Simulation summary

- C5H6Cl2HgI2N2 [P-1]: r2SCAN+rVV10 electron effective mass 1.70 m_0
- C(110) (Fd-3m) on top of TaRuSb(110) (F-43m): r2SCAN+rVV10 with HSE06 band edges valence band offset of C with respect to TaRuSb 0.135 eV, conduction band offset of C with respect to TaRuSb 4.19 eV
- MnGeOTe [P2_1/m]: r2SCAN+SOC magnetocrystalline anisotropy constant 0.15 MJ/m³, magnetocrystalline anisotropy (MCA) 0.069 meV per magnetic atom
- LiNbO3 [Pm], F substituting for O (2-fold site), 1 in 18: HSE06 (remark: doubtful: it includes the strain energy of another functional's geometry) energy of substitution -0.44 eV